We ran r2SCAN on HgSbO3 (P41212) and found that its total spin moment is 0.00 μB/formula unit.